First-principles data

Compound	Space group	System	Theory	Remark	Transition level above valence band (0/-1) [eV]	Transition level below conduction band (0/-1) [eV]
ErH2K3O10Si3	Pnma, no. 62	missing K atom, Wyckoff 8d, x = 0.14, y = 0.02, z = 0.41	HSE	further charges may be stable; 4f levels left out	0.71	5.82